At the r2SCAN with HSE06 band edges level, Cd substituting for Ag in AgCuS (#63) (growth conditions giving the lowest defect formation energy) shows a formation energy ΔEf with the Fermi level at the center of the bandgap of 1.57 eV.

At the r2SCAN+rVV10 with HSE06 band edges level, F substituting for S in AgInSeS (#9) (growth conditions giving the lowest defect formation energy) (remark: further charges may be stable) shows a formation energy ΔEf with the Fermi level at the center of the bandgap of 1.05 eV.

At the r2SCAN+rVV10 with HSE06 band edges level, I substituting for Te in rhombohedral Sb2Te3 (#166) (growth environment most conducive to this defect, lattice site 6c (0, 0, 0.21)) (remark: further charges may be stable) shows a formation energy ΔEf with the Fermi level at the center of the bandgap of 0.90 eV.

According to r2SCAN with HSE06 band edges, F substituting for Se in Cu2ZnSnSeS3 (#1) (growth conditions giving the lowest defect formation energy) (remark: further charges may be stable) has a formation energy ΔEf with the Fermi level at the center of the bandgap of 1.20 eV.

At the r2SCAN+rVV10 with HSE06 band edges level, interstitial H in Al2Te5 (C2/m) (in the growth that favours it most) shows a formation energy ΔEf with the Fermi level at the center of the bandgap of 1.20 eV.

At the r2SCAN+rVV10 with HSE06 band edges level, S on the Hg site in ordered Hg0.5Cd0.5S (#33) (growth conditions giving the lowest defect formation energy) shows a formation energy ΔEf with the Fermi level at the center of the bandgap of 1.72 eV.

At the r2SCAN with HSE06 band edges level, Sr on Ag's site in AgGeSiP3 (Cm) (in the growth that favours it most) (remark: further charges may be stable) shows a formation energy ΔEf with the Fermi level at the center of the bandgap of 2.56 eV.

At the r2SCAN with HSE06 band edges level, Ga substituting for Al in Al2(CN2)3 (#167) (atomic chemical potentials pinned by the products of host decomposition) shows a formation energy ΔEf with the Fermi level at the center of the bandgap of 0.62 eV.

At the r2SCAN with HSE06 band edges level, Te on the Cu site in Cu10Te4S13 (#8) (lattice site 2a (0 0 0), growth environment most favourable for its incorporation) shows a formation energy ΔEf with the Fermi level at the center of the bandgap of 1.28 eV.

At the r2SCAN with HSE06 band edges level, Cr substituting for Ga in GaAl2As3 (#9) (growth conditions giving the lowest defect formation energy) shows a formation energy ΔEf with the Fermi level at the center of the bandgap of 1.47 eV.

According to r2SCAN+rVV10 with HSE06 band edges, F substituting for Te in Ga2Te3 (#9) (lattice site 4a (0.13 0.42 0.36), growth environment most favourable for its incorporation) has a formation energy ΔEf with the Fermi level at the center of the bandgap of 1.32 eV.

At the r2SCAN+rVV10 with HSE06 band edges level, N substituting for Te in BaCa5Te6 (#12) (Wyckoff site 8j, x = 0.24, y = 0.33, z = 0.74, optimal growth conditions for forming the defect) (remark: further charges may be stable) shows a formation energy ΔEf with the Fermi level at the center of the bandgap of 2.15 eV.

According to r2SCAN with HSE06 band edges, interstitial H in Zn3BeS4 (#121) (growth conditions giving the lowest defect formation energy) has a formation energy ΔEf with the Fermi level at the center of the bandgap of 2.42 eV.

At the r2SCAN+rVV10 with HSE06 band edges level, Ru substituting for W in tungstenite (WS2) (#194) (growth conditions giving the lowest defect formation energy) shows a formation energy ΔEf with the Fermi level at the center of the bandgap of 2.37 eV.

At the r2SCAN+rVV10 with HSE06 band edges level, F substituting for Cl in C3H4BN2Cl3 (#2) (2i site, fractional coordinates 0.29, 0.65, 0.2, in equilibrium with the competing phases the host would decompose into) shows a formation energy ΔEf with the Fermi level at the center of the bandgap of 0.17 eV.

According to r2SCAN with HSE06 band edges, O substituting for As in CaMg2As2 (#164) (growth conditions giving the lowest defect formation energy) has a formation energy ΔEf with the Fermi level at the center of the bandgap of 1.69 eV.

According to r2SCAN with HSE06 band edges, Mg on Si's site in MgSiP2 (Pna21) (in the growth that favours it most) (remark: further charges may be stable) has a formation energy ΔEf with the Fermi level at the center of the bandgap of 1.73 eV.

At the r2SCAN with HSE06 band edges level, a Rh vacancy in TiFeRhAl (#216) (growth conditions giving the lowest defect formation energy) shows a formation energy ΔEf with the Fermi level at the center of the bandgap of 0.65 eV.

At the r2SCAN+rVV10 with HSE06 band edges level, an As interstitial in ordered GaSb0.75As0.25 (#121) (growth conditions giving the lowest defect formation energy) shows a formation energy ΔEf with the Fermi level at the center of the bandgap of 2.97 eV.

According to r2SCAN with HSE06 band edges, As substituting for Ge in Rb3AuGe4 (#59) (Wyckoff position 4f (0.55, 0.25, 0.56), growth conditions most favorable for the defect) (remark: further charges may be stable) has a formation energy ΔEf with the Fermi level at the center of the bandgap of 0.40 eV.

At the r2SCAN with HSE06 band edges level, an Ag vacancy in Ag2GeS3 (#36) (growth conditions giving the lowest defect formation energy) shows a formation energy ΔEf with the Fermi level at the center of the bandgap of 0.37 eV.

According to r2SCAN with HSE06 band edges, interstitial H in SrYF5 (#15) (growth conditions giving the lowest defect formation energy) has a formation energy ΔEf with the Fermi level at the center of the bandgap of 1.12 eV.

At the r2SCAN with HSE06 band edges level, vanadium on the Zn site in Zn4V2O9 (#4) (lattice site 2a (0.28 0.7 0.39), growth environment most favourable for its incorporation) shows a formation energy ΔEf with the Fermi level at the center of the bandgap of -0.25 eV.

According to r2SCAN+rVV10 with HSE06 band edges, a Sb interstitial in GeSb2Te4 (#160) (growth conditions giving the lowest defect formation energy) (remark: further charges may be stable) has a formation energy ΔEf with the Fermi level at the center of the bandgap of 1.64 eV.